Computed values

monoclinic VSn₂F₆ [C2/c, no. 15] / r2SCAN+U (remark: has imaginary modes; without LO-TO splitting) / highest Γ-point phonon frequency: 431 1/cm
tetragonal ordered Ga₀.₂In₀.₈P₀.₄As₀.₆ [I-4m2, no. 119] / GFN1-xTB (tight binding) (remark: without LO-TO splitting) / highest Γ-point phonon frequency: 350 1/cm
orthorhombic RhScMgO₄ [Imma, no. 74] / r2SCAN (remark: without LO-TO splitting) / highest Γ-point phonon frequency: 647 1/cm
orthorhombic Al₂GaP₃ [Immm, no. 71] / LDA (remark: without LO-TO splitting) / highest Γ-point phonon frequency: 315 1/cm